| formula | space group | system | functional | remark | result |
|---|---|---|---|---|---|
| F1 Na3 Te1 | Pm3̄m | - | r2SCAN+D4 | - | atomic volume 20.2 Å3/atom |
| Fe5 V1 | P4/mmm | - | r2SCAN | - | absorption cross section per particle volume (C_abs/V) for a small sphere immersed in water, 400 to 700 nm 11 μm²/μm³; absorption cross section per particle volume (C_abs/V) for a small sphere immersed in water, 700 to 1350 nm 4.7 μm²/μm³ |
| Ca6Sb2AsP | P21/c | O on As's site, in the growth that favours it most | r2SCAN+rVV10 with HSE06 band edges | further charges may be stable | defect formation energy at mid-gap 1.41 eV |
| ZrAu4In | Cmmm | - | r2SCAN | - | Vzz(Zr) -8.05 ×10²¹ V/m²; η of the EFG at Zr 0.08; absolute value of the nuclear quadrupole coupling constant of zirconium 34.2 MHz; frequency of the uppermost Zr NQR line 10.3 MHz; Vzz(In) 2.26 ×10²¹ V/m²; η of the EFG at In 0.90 |
| Al3PAs2 | P3m1 | - | PBEsol | - | electron band mass 0.31 m0 |
| Hf1 Mn1 Rh2 | P4/mmm | - | r2SCAN | - | DOS(EF) 0.25 per eV per atom |
| Br8 Cr1 In2 | C2/m | - | HSE06 | - | calculated Eg (direct) 2.55 eV |
| Ag2 Au8 Nb1 | C2/m | - | r2SCAN | - | Vzz(Nb) 2.28 ×10²¹ V/m²; η of the EFG at Nb 0.44; absolute value of the nuclear quadrupole coupling constant of niobium 17.6 MHz; frequency of the uppermost Nb NQR line 2.89 MHz; Vzz(Ag) -1.11 ×10²¹ V/m² |
| Pb6S5 | C2/m | - | r2SCAN+rVV10 | - | first-neighbor distance r(Pb–S) 2.92 Å |
| (121) Sc4 Si1 Te3 surface | P2/c | - | r2SCAN | - | E_surf 0.54 J m⁻² |
| SrAuBi3 | Pmn21 | - | r2SCAN+rVV10 | - | real part of the dielectric constant at a wavelength of 633 nm -0.14; imaginary relative permittivity (2nk) at 633 nm 20 |
| AcRhBr | R-3m | - | HSE06 | - | calculated band gap with SOC 0.00 eV |
| Ga1 Nb2 P1 | R3̄m | lattice fixed to that of Zr₂GaP | PBEsol | - | room-temperature resistivity 70.3 μΩ-cm |
| Cu2CdSiSeS3 | Cm | - | r2SCAN | - | Froehlich coupling parameter of the electron polaron 0.386; polaronic binding energy of a conduction electron 12 meV; effective mass of the electron polaron 0.21 m0; Fröhlich coupling constant α for holes 0.851; polaron binding energy for holes 26 meV; polaron effective mass mp* (holes) 0.97 m0 |
| C4 Hf5 Mo1 N2 | C2/m | lattice fixed to that of Hf₅ZrC₄N₂ | BEEF-vdW | - | average DOS within approximately ±0.4 eV of the Fermi level 0.274 states/eV per atom |
| Ba7 S5 Se1 | Cmcm | - | r2SCAN+rVV10 | - | Vzz(Se) 4.65 ×10²¹ V/m²; η of the EFG at Se 0.42 |
| As1 Cr1 Te1 | Pca2₁ | - | PET-OMat-S (machine-learned potential) | - | compression modulus 71 GPa |
| Sr2NiCu | R3m | - | r2SCAN+rVV10 | metallic, and in good metals electrons carry most of the heat | electronic thermal conductivity at 300 K from the Wiedemann–Franz law (r2SCAN) 64 W m⁻¹ K⁻¹; K/G 2.37; longitudinal acoustic velocity 3.21 km/s; speed of sound (transverse waves) 1.67 km/s; average elastic wave velocity vm 1.87 km/s; characteristic Debye temperature Θ 180 K; minimum phonon thermal conductivity 0.38 W m⁻¹ K⁻¹ |
| Cl4 Cs2 F2 Nb1 | I4/mmm | - | r2SCAN+rVV10 | - | highest spin moment in any atom-centred sphere 0.41 Bohr magnetons |
| LaTl2BiSe4 | P2/m | - | r2SCAN | - | calculated largest spacing between adjacent energy levels near the Fermi level 0.875 eV; calculated occupied-unoccupied gap 0.875 eV |
| As1 Cu1 Ge1 Te1 | R3m | - | r2SCAN+rVV10 | - | compression modulus 66 GPa |
| In4 Mg3 Zr1 | I4/mmm | - | r2SCAN | - | absolute value of the nuclear quadrupole coupling constant of indium 173 MHz; frequency of the uppermost In NQR line 26.8 MHz |
| Pt5 Si1 Tl1 | P4/mmm | - | r2SCAN | - | plasma energy ħω_p 4.6 eV; rms Fermi velocity 0.54 ×10⁶ m/s; Allen–Dynes logarithmically averaged phonon energy 9.1 meV; λ-weighted rms phonon frequency √⟨ω²⟩ 13 meV; EPC constant λ × second moment of the phonon energy ⟨ω²⟩ 60 meV²; energy below which phonons contribute 50% of the EPC constant λ 8.7 meV |
| Al2 Ga1 N3 | Imm2 | - | r2SCAN | - | atomic volume 10.7 Å3/atom |
| In1 Na3 O6 Tl2 | C2/m | - | r2SCAN | - | calculated smallest same-k valence-to-conduction gap with SOC 1.45 eV |
| B2 Ba1 Cu1 O5 | C2 | - | HSE06+D3 | in its own antiferromagnetic order | magnetic moment per atom 0.00 μB per atom |
| Ga1 O6 P1 S1 | P312 | - | r2SCAN+D3(BJ) | - | electron band mass 0.54 m0 |
| Cs2 Gd1 La1 S4 | P3̄m1 | - | r2SCAN+rVV10 | - | per-atom electron population of the occupied Gd(4f) states 7.1; centre of gravity of the occupied Gd 4f states with respect to the top of the valence band -3.79 eV; per-atom electron population of the occupied S(3p) states 4.9; centre of gravity of the occupied S 3p states with respect to the top of the valence band -1.09 eV |
| C2 In1 Na1 O6 | R3̄ | - | r2SCAN shifted to the HSE06 gap | - | photon energy at which the direct absorption coefficient reaches 1 μm⁻¹ 6.38 eV; calculated E_onset − Eg 0.92 eV; photon energy at which the direct absorption coefficient reaches 10 μm⁻¹ 6.66 eV; α at 589 nm (direct transitions only) 0.00 per μm; ideal PCE at 0.5 μm absorber thickness (direct transitions only) 0.0 % |
| Ca1 Cu1 Si1 | P6₃/mmc | - | r2SCAN | - | stiffness coefficient c11 132 GPa; stiffness coefficient c12 62.6 GPa; stiffness coefficient c13 49.0 GPa; stiffness coefficient c33 71.8 GPa; stiffness coefficient c44 38.2 GPa |
| Ba1 In2 Rh1 Zn1 | P4/mmm | - | r2SCAN | - | compression modulus 64 GPa |
| BaLuFe4O7 | P21 | - | r2SCAN+U shifted to the HSE06 gap | - | calculated E_onset − Eg 0.03 eV; photon energy at which the direct absorption coefficient reaches 10 μm⁻¹ 2.60 eV; α at 589 nm (direct transitions only) 0.00 per μm; ideal PCE at 0.5 μm absorber thickness (direct transitions only) 14.6 % |